Ti3Ni4Sb4 (I-42m), (101) surface plane, outermost layer half a plane of Sb, subsurface Ni, from the bulk band edges by HSE06 => surface electron affinity χ 3.92 eV
MoP4O12 (P-1) by r2SCAN+U => elastic constant C45 1.3 GPa, elastic constant C46 20.1 GPa, elastic constant C56 -14.9 GPa
AcH3F6 (R3m) by r2SCAN shifted to the HSE06 gap => E_onset (direct absorption, α = 1/μm) 9.81 eV, theoretical absorption edge offset above E_g 0.33 eV, E_onset (direct absorption, α = 10/μm) 10.74 eV, direct absorption coefficient at 589 nm 0.00 per μm, ideal solar conversion efficiency of a 0.5 micron thick PV cell without phonon-assisted absorption 0.0 %
C10H10Cl2N2O (P-1) by r2SCAN+rVV10 => conduction-band effective mass 3.90 m₀
PdPt4Cu4 (I4/mmm) by r2SCAN => small-sphere absorption in water over the 400–700 nm range 17 μm²/μm³, small-sphere absorption in water over the 700–1350 nm range 3.2 μm²/μm³
BaAl4O7 (Pnma), temperature: 300, mass of: Ba, mass: 46.0 by Boltzmann equation in r2SCAN, with Ba's mass set to 46 => average phonon linewidth-to-frequency ratio at 300 K from the r2SCAN Boltzmann transport equation with the mass of one element modified 2.71 %, relative coherence contribution to the lattice thermal conductivity at 300 K (BTE, r2SCAN, one element's mass changed) 30.25 %, four-phonon contribution to the total scattering rate of heat-carrying phonons at 300 K with one element's mass modified (BTE, r2SCAN) 13.6 %, mean free path Λ_50 at which the normalized cumulative κ_lat reaches 0.5 (r²SCAN BTE, one element's mass modified, T = 300 K) 2.7 nm
C13H9ClF5N (Pc) by r2SCAN+rVV10 => electron effective mass for density of states calculations 1.7 m₀, conduction band effective density of states N_c at 300 K 5.5e+19 cm^-3, energy of the next conduction band above the lowest one 0.04 eV, hole eff. mass 32 m₀, density of states effective mass of holes 20 m₀, valence band effective density of states N_v at 300 K 2.2e+21 cm^-3
Sr2PtAl7 (P-4m2) by r2SCAN => small-sphere absorption in water over the 400–700 nm range 13 μm²/μm³, small-sphere absorption in water over the 700–1350 nm range 5.3 μm²/μm³